Simulation summary

At the HSE06+SOC level, tetragonal MoGe<sub>2</sub> shows a conductivity-to-relaxation-time ratio (undoped, a direction, 300 K) of 69 ×10¹⁸ per Ω m s, a conductivity-to-relaxation-time ratio (undoped, a direction, 600 K) of 71 ×10¹⁸ per Ω m s, a conductivity-to-relaxation-time ratio (undoped, a direction, 900 K) of 74 ×10¹⁸ per Ω m s, a σ<sub>cc</sub>/τ at zero doping and T = 300 K of 88 ×10¹⁸ per Ω m s, a σ<sub>cc</sub>/τ at zero doping and T = 600 K of 91 ×10¹⁸ per Ω m s and a σ<sub>cc</sub>/τ at zero doping and T = 900 K of 100 ×10¹⁸ per Ω m s. According to DFT (r2SCAN), Pb2ZrTiO6 (P4mm) has an α<sub>e</sub> of 3.29, a polaronic binding energy of a conduction electron of 186 meV, a conduction-band polaron mass of 3.2 mₑ, a Fröhlich electron-phonon coupling parameter for holes of 2.12, a binding energy E<sub>pol</sub> of a hole polaron of 118 meV and a polaron-renormalized hole effective mass of 0.92 mₑ.